First-principles data

Sc2HfNi3 (Cmmm, #65) | r2SCAN meta-GGA | 3d-projected local density of states at the Fermi level per eV per scandium atom 0.61 | 5d-projected local density of states at the Fermi level per eV per hafnium atom 0.67 | 3d-projected local density of states at the Fermi level per eV per nickel atom 0.50
Co4AgGa5 (P4/mmm, #123) | r2SCAN meta-GGA | 3d-projected local density of states at the Fermi level per eV per cobalt atom 0.45 | 4d-projected local density of states at the Fermi level per eV per silver atom 0.040 | 4s-projected local density of states at the Fermi level per eV per gallium atom 0.033 | 4p-projected local density of states at the Fermi level per eV per gallium atom 0.13
Hf3Fe2Ga4 (C2/m) | r2SCAN meta-GGA | 5d-projected local density of states at the Fermi level per eV per hafnium atom 0.53 | 3d-projected local density of states at the Fermi level per eV per iron atom 0.60 | 4s-projected local density of states at the Fermi level per eV per gallium atom 0.010 | 4p-projected local density of states at the Fermi level per eV per gallium atom 0.13
MnFe3Al4 (P4/mmm) | r2SCAN meta-GGA | 3d-projected local density of states at the Fermi level per eV per manganese atom 0.67 | 3d-projected local density of states at the Fermi level per eV per iron atom 0.51 | 3p-projected local density of states at the Fermi level per eV per aluminum atom 0.17